Calculations on In2SbAs (space group Cm) with PBEsol yield a cell volume of 501.7 Å³ and a number of formula units Z of 4. With PBE, we obtain for ReMo (space group Cmmm, No. 65) a cell volume (4 atoms) of 61.44 Å³.